DFT results

r²SCAN run on tetragonal Mg-Pd-Sn compound Mg5PdSn (P4/mmm) finished: mass per unit volume = 3.893 g/cm3, average nearest-neighbor distance = 2.816 Å, lattice parameter a = 4.539 Å, unit cell dimension c = 7.176 Å, mean distance between the tin site and the 12 closest atoms = 3.146 Å
r²SCAN+rVV10 run on CaLa2SnN (P4/mmm) finished: absorptive part of the interband relative permittivity at 3 eV = 12, absorptive part of the interband relative permittivity at 5 eV = 8.1